| crystal | symmetry | system | method | result |
|---|---|---|---|---|
| triclinic Pr$_3$Re$_2$O$_9$ | P$\bar{1}$, no. 2 | gap: HSE06, wavelength: 589, thickness: 500 | r²SCAN with independent particles and HSE06's gap | variation of the optical absorption onset with polarisation 0.12 eV; α(589 nm) 2.42 per μm; theoretical maximum solar cell efficiency for a film 500 nm thick 27.1 %; electronic contribution to the relative permittivity at the independent-particle level 6.23 |
| TlInO2 | R-3m | - | r²SCAN+rVV10 with independent particles and HSE06's gap | variation of the optical absorption onset with polarisation 0.50 eV; electronic contribution to the relative permittivity at the independent-particle level 6.89; theoretical maximum solar cell efficiency for a film 500 nm thick 11.0 %; α(589 nm) 0.87 per μm |
| trigonal CaMgBiI | P$\bar{3}$m1, no. 164 | gap: HSE06, wavelength: 589, thickness: 500 | r²SCAN+rVV10 with independent particles and HSE06's gap | variation of the optical absorption onset with polarisation 0.48 eV; α(589 nm) 0.00 per μm; theoretical maximum solar cell efficiency for a film 500 nm thick 13.9 %; electronic contribution to the relative permittivity at the independent-particle level 7.12 |